Simulation summary

Task: estimate the r2SCAN+rVV10 result for cubic Cu3Sn2Si3P6 in I-43m.
Answer: cell volume V (Z = 4) 995.1 Å³

Task: estimate the PBEsol result for orthorhombic ScNbAs in Fmmm.
Answer: cell volume V (Z = 8) 429.8 Å³ and volume per atom 17.91 Å³

Task: estimate the r2SCAN result for cubic MgIr2In in Fm-3m.
Answer: cell volume V 251.8 Å³ and number of atoms in the cell 16

Task: estimate the r2SCAN result for tetragonal TiNi2In in P4/mmm.
Answer: cell volume V (Z = 1) 57.25 Å³ and volume per atom 14.31 Å³

Task: estimate the PBE result for Al2V4O13 in C2.
Answer: cell volume V (38 atoms) 1111 Å³

Q: What does PBE0 give for rhombohedral Ga4BAs5 in R3m?
A: The cell volume V (hexagonal axes, 30 atoms) is 629.9 Å³ and the volume per atom is 21.00 Å³.

Q: What does PBEsol give for triclinic LiGaCl3Br in P1?
A: The cell volume V (Z = 1) is 170.2 Å³.

Task: estimate the r2SCAN result for monoclinic La5Ir2O12 in C2/m.
Answer: cell volume V (38 atoms) 586.0 Å³

Task: estimate the r2SCAN result for La3ScAu2 in Ibam.
Answer: cell volume V (Z = 4) 713.3 Å³

Q: What does r2SCAN give for monoclinic MnFe3Ni6 in P2_1/m?
A: The cell volume V is 224.4 Å³ and the number of formula units Z is 2.

Task: estimate the r2SCAN result for monoclinic Ta2Nb3W in Cm.
Answer: cell volume V (Z = 2) 211.4 Å³

Q: What does EAM (force field) give for trigonal Ti3Ta2 in P3m1?
A: The cell volume V (10 atoms) is 177.6 Å³.

Q: What does SevenNet-0 (machine-learned potential) give for cubic W6GeSi in Pm-3?
A: The cell volume V (8 atoms) is 123.6 Å³.

Task: estimate the MACE-MPA-0 (machine-learned potential) result for rhombohedral Hf2CN in R-3m.
Answer: cell volume V (hexagonal axes) 143.5 Å³, number of atoms in the cell 12 and volume per atom 11.96 Å³

Task: estimate the r2SCAN+rVV10 result for SrC2O2N2 in C2.
Answer: cell volume V 163.4 Å³ and number of formula units Z 2

Task: estimate the PBEsol result for trigonal BaSr2S3 in P-3m1.
Answer: cell volume V (6 atoms) 169.5 Å³ and volume per atom 28.24 Å³

Task: estimate the r2SCAN result for tetragonal tantalum arsenide in I4_1md.
Answer: cell volume V 138.7 Å³, number of atoms in the cell 8 and volume per atom 17.34 Å³

Task: estimate the LDA result for orthorhombic scandium triiodide in Cmcm (remark: doubtful: it relaxed to a cell whose proportions differ from the given one's by over 8%).
Answer: cell volume V (16 atoms) 533.6 Å³

Task: estimate the PBEsol result for orthorhombic palladium diselenide in Pnnm.
Answer: cell volume V 120.6 Å³ and number of formula units Z 2

Q: What does HSE06 give for aragonite calcium carbonate in Pnma?
A: The cell volume V (Z = 4) is 228.2 Å³.

Q: What does r2SCAN+rVV10 give for trigonal BaCd2P2 in P-3m1?
A: The cell volume V is 126.8 Å³, the number of atoms in the cell is 5 and the volume per atom is 25.35 Å³.

Q: What does LDA give for tetragonal MgZnO2 in P4/mmm?
A: The cell volume V is 36.94 Å³ and the number of formula units Z is 1.

Task: estimate the MS2 result for monoclinic Sr2CaWO6.
Answer: cell volume V 276.6 Å³ and number of atoms in the cell 20

Task: estimate the r2SCAN result for rhombohedral SrClBr in R-3m.
Answer: cell volume V (hexagonal axes) 562.5 Å³ and number of formula units Z 6

Q: What does HSEsol give for Cd8Si8Sb15N in C2?
A: The cell volume V is 1773 Å³, the number of formula units Z is 2 and the volume per atom is 27.70 Å³.

Q: What does r2SCAN give for tetragonal W2FeSn in I4/mmm?
A: The cell volume V is 271.8 Å³ and the number of formula units Z is 4.

Q: What does PBE+U give for K2Ag4Co2O5 in P21/c?
A: The cell volume V is 461.5 Å³ and the number of atoms in the cell is 26.

Task: estimate the r2SCAN result for orthorhombic SrPtCu2 in Pmmn.
Answer: cell volume V 160.1 Å³, number of formula units Z 2 and volume per atom 20.01 Å³

Task: estimate the r2SCAN result for tetragonal CaYbNi2H4 in P4/mmm.
Answer: cell volume V (8 atoms) 82.72 Å³ and volume per atom 10.34 Å³

Task: estimate the r2SCAN result for cubic Fe8Rh7Ag in Pm-3m.
Answer: cell volume V (16 atoms) 217.6 Å³

Q: What does CHGNet 0.3.0 (machine-learned potential) give for orthorhombic SnSi3 in Imm2?
A: The cell volume V is 381.8 Å³ and the number of atoms in the cell is 16.

Q: What does SevenNet-0 (machine-learned potential) give for Cu2Sb-type manganese aluminum germanide in P4/nmm?
A: The cell volume V is 90.36 Å³ and the number of atoms in the cell is 6.